First-principles data

Calculations on La5Ni2Cu5 [C2/m, No. 12] with r²SCAN yield a cell volume V of 535.9 Å³ and a number of atoms in the cell of 24.

With r2SCAN+rVV10, we obtain for Ba3SeO6 [R-3] a cell volume V (hexagonal axes) of 469.2 Å³ and a number of atoms in the cell of 30.

With HSE06+D3, we obtain for BeCN2 [I-4m2, No. 119] a cell volume V (Z = 2) of 74.16 Å³.

With r2SCAN+U, we obtain for V2O3 [P21/c, No. 14] a cell volume V of 223.4 Å³, a number of formula units Z of 4 and a volume per atom of 11.17 Å³.

Calculations on Li2ZnSe2 [P2/m, No. 10] with r²SCAN yield a cell volume V of 191.0 Å³, a number of atoms in the cell of 10 and a volume per atom of 19.10 Å³.

Calculations on Al2SbP [P-4m2] with GGA-PBE yield a cell volume V of 100.8 Å³ and a number of formula units Z of 1.

Calculations on Hf3ZrSe8 [C2/m, No. 12] with LDA yield a cell volume V (24 atoms) of 565.9 Å³.

With r2SCAN+D4, we obtain for BN [F-43m] a cell volume V of 46.80 Å³ and a number of atoms in the cell of 8.

With HSE12s, we obtain for PdPtGe2 [Pmn21, No. 31] a cell volume V of 128.6 Å³ and a number of formula units Z of 2.

With r²SCAN, we obtain for famatinite-type Cu3SbSe4 a cell volume V (Z = 2) of 362.4 Å³.

With r²SCAN, we obtain for YCu [P63/mmc, No. 194] a cell volume V (4 atoms) of 89.91 Å³ and a volume per atom of 22.48 Å³.

With PET-OMAD-S (machine-learned potential), we obtain for B20 FeSi a cell volume V (8 atoms) of 85.31 Å³.